Calculated properties

triclinic (NH₄)₂TiP₄O₁₃ [P1̄, No. 2] | r²SCAN+rVV10 | G: 22.6 GPa | tensile modulus: 54.7 GPa | ν: 0.21 | ρ_calc: 2.40 g/cm3 | bulk modulus (K): 27.5 GPa | universal anisotropy: 2.0
orthorhombic LiCaBO₃ [Pbca, No. 61] | DFT (r2SCAN) | G: 48.8 GPa | tensile modulus: 124 GPa | ν: 0.28 | ρ_calc: 2.85 g/cm3 | bulk modulus (K): 90.3 GPa | universal anisotropy: 0.60
Sr2Au2Ge [C2/m] | DFT (r2SCAN) | G: 20.3 GPa | tensile modulus: 53.4 GPa | ν: 0.32 | ρ_calc: 7.78 g/cm3 | bulk modulus (K): 46.6 GPa | universal anisotropy: 0.48
ZrRuSi [Pnma] | DFT (r2SCAN) | G: 90.7 GPa | tensile modulus: 235 GPa | ν: 0.30 | ρ_calc: 7.57 g/cm3 | bulk modulus (K): 192 GPa | universal anisotropy: 0.65
monoclinic CuMn₆(P₃O₁₀)(P₂O₇)₂ [P2₁/m, No. 11] | r²SCAN+U | G: 25 GPa | tensile modulus: 70 GPa
MnCoPtSn [Pmmn] | DFT (r2SCAN) | G: 64 GPa | tensile modulus: 169 GPa
cubic HfRhIrZn intermetallic [F4̄3m, No. 216] | DFT (r2SCAN) | G: 89.7 GPa | tensile modulus: 236 GPa | ν: 0.32 | ρ_calc: 14.7 g/cm3 | bulk modulus (K): 215 GPa | universal anisotropy: 0.34
orthorhombic Pd₅Pt₆Zn intermetallic [Immm, No. 71] | DFT (r2SCAN) | G: 59.5 GPa | tensile modulus: 164 GPa | ν: 0.38 | ρ_calc: 16.4 g/cm3 | bulk modulus (K): 223 GPa | universal anisotropy: 0.75
Sr2IrO4 [I41/acd] | DFT (r2SCAN) | G: 51 GPa | tensile modulus: 137 GPa
orthorhombic PrPdGa intermetallic [Pnma, No. 62] | DFT (r2SCAN) | G: 22.1 GPa | tensile modulus: 61.4 GPa | ν: 0.39 | ρ_calc: 8.27 g/cm3 | bulk modulus (K): 89.0 GPa | universal anisotropy: 0.73
monoclinic barium bismuth palladium oxide (Ba₂BiPdO₆) [C2/m, No. 12] | DFT (r2SCAN) | G: 29.8 GPa | tensile modulus: 81.2 GPa | ν: 0.36 | ρ_calc: 7.05 g/cm3 | bulk modulus (K): 90.9 GPa | universal anisotropy: 4.1
cubic TiIrSn intermetallic [F4̄3m, No. 216] | DFT (r2SCAN) | G: 42.4 GPa | tensile modulus: 117 GPa | ν: 0.38 | ρ_calc: 10.1 g/cm3 | bulk modulus (K): 157 GPa | universal anisotropy: 0.05
orthorhombic cesium yttrium mercury selenide (CsYHgSe₃) [Cmcm, No. 63] | r²SCAN+rVV10 | G: 18.1 GPa | tensile modulus: 44.7 GPa | ν: 0.24 | ρ_calc: 5.91 g/cm3 | bulk modulus (K): 26.8 GPa | universal anisotropy: 0.77; vs expt.: density 5.954 g/cm³ (orthorhombic, single crystal, 153 K, calculated from X-ray cell)
Cu5AuGa2 [I4/mmm] | DFT (r2SCAN) | G: 37.6 GPa | tensile modulus: 104 GPa | ν: 0.38 | ρ_calc: 10.4 g/cm3 | bulk modulus (K): 147 GPa | universal anisotropy: 4.5
monoclinic GdCrOSe₂ [C2/m, No. 12] | DFT (r2SCAN) | G: 55.1 GPa | tensile modulus: 140 GPa | ν: 0.27 | ρ_calc: 7.11 g/cm3 | bulk modulus (K): 100 GPa | universal anisotropy: 0.23
orthorhombic niobium aluminum boride (Nb₃AlB₄) [Pmmm, No. 47] | DFT (r2SCAN) | G: 132 GPa | tensile modulus: 334 GPa | ν: 0.26 | ρ_calc: 6.59 g/cm3 | bulk modulus (K): 233 GPa